DFT results

crystal; space group; case; method; result
Bi3SbGe2O10; P1; -; r2SCAN; static dielectric constant 29.1
RhCoAsO6; P-31c; for T = 300 K; r2SCAN+U; "intragranular κ_lat along the a axis (grain size 100 nm) 11 W/m-K; single-grain lattice thermal conductivity κ_l (b axis, 100 nm grain) 11 W/m-K; c-axis lattice thermal conductivity of a single 100 nm grain 4.9 W/m-K"
Nb2ZrSi2C5; P3m1; ordered P3m1 structure with 40% unlike-atom pairs; PET-OMat-S (machine-learned potential); average volume per atom 13.3 Å³/atom
GaPdSc; Pnma; -; r2SCAN; DOS at the Fermi level 0.45 per eV per atom
Ti4AuZn3; Pmma; -; r2SCAN; "(ρλ)_max (worst transport axis) 29.9 ×10⁻¹⁶ Ω m²; degree of transport spin polarisation -13 %"
Bi5ZnLa8; I-4; -; r2SCAN+rVV10; "avg. Bader vol. (La) 26.8 Å3; avg. Bader vol. (Zn) 35.0 Å3; avg. Bader vol. (Bi) 43.4 Å3"
(100) Nb4Sr3O12 surface; Im-3; top layer Sr3O4, then 2 O and, on the other side, top layer 2 O, then Nb4O4; r2SCAN; "surface energy averaged over both terminations 1.14 J m-2; mean tensile surface stress averaged over in-plane directions 1.4 N/m"
(101) RuSrO4 surface; I41/a; top layer Sr, then O, from the bulk band edges; HSE06; surface ionization potential (IP) 5.30 eV